DFT results

| formula | space group | method | remark | result | experiment |
|---|---|---|---|---|---|
| Ag5VO4F2 | Amm2 | r2SCAN | - | formation energy relative to the convex hull 24 meV per atom; cohesive energy of the solid 3.88 eV atom⁻¹; calculated density 6.69 g/cm³ | - |
| NdFr3Sb2O6 | #164 | r2SCAN | 4f levels left out | formation energy relative to the convex hull 0.0 meV per atom; calculated density 6.61 g/cm³; formation energy per atom including spin-orbit coupling -2.039 eV atom⁻¹ | - |
| yttrium calcium oxyborate | #8 | r2SCAN | - | formation energy relative to the convex hull 2 meV per atom; cohesive energy of the solid 6.54 eV atom⁻¹; calculated density 3.29 g/cm³ | density = 3.269 g/cm³ |
| CsRbZnBr4 | P21/m | r²SCAN+rVV10 | - | formation energy relative to the convex hull 0.0 meV per atom; cohesive energy of the solid 2.98 eV atom⁻¹; calculated density 4.08 g/cm³ | - |
| Nb6LiCl19 | #51 | r²SCAN+rVV10 | - | formation energy relative to the convex hull 0.0 meV per atom; cohesive energy of the solid 4.28 eV atom⁻¹; calculated density 3.38 g/cm³ | - |
| RuTlCsF6 | #44 | r2SCAN | - | formation energy relative to the convex hull 36 meV per atom; cohesive energy of the solid 3.90 eV atom⁻¹; calculated density 4.81 g/cm³; formation energy per atom including spin-orbit coupling -2.286 eV atom⁻¹ | - |
| NbCs2TeS2 | #12 | r²SCAN+rVV10 | - | formation energy relative to the convex hull 57 meV per atom; cohesive energy of the solid 4.13 eV atom⁻¹; calculated density 3.97 g/cm³; formation energy per atom including spin-orbit coupling -1.302 eV atom⁻¹ | - |
| W2PuNaO8 | #82 | r²SCAN+U | - | formation energy relative to the convex hull 0.0 meV per atom; calculated density 7.90 g/cm³ | - |
| MnLiNa2Br6 | #1 | r²SCAN+U+rVV10 | - | formation energy relative to the convex hull 70 meV per atom; calculated density 3.72 g/cm³ | - |
| C3H14FGe2InN2O7 | #2 | r²SCAN+rVV10 | - | formation energy relative to the convex hull 70 meV per atom; cohesive energy of the solid 4.16 eV atom⁻¹; calculated density 2.83 g/cm³ | - |
| C7H5MnNO5 | #14 | r²SCAN+rVV10 | - | formation energy relative to the convex hull 178 meV per atom; cohesive energy of the solid 5.31 eV atom⁻¹; calculated density 2.14 g/cm³ | - |
| CuCoV4O12 | P1 | r²SCAN+U | - | formation energy relative to the convex hull 9 meV per atom; calculated density 3.63 g/cm³ | - |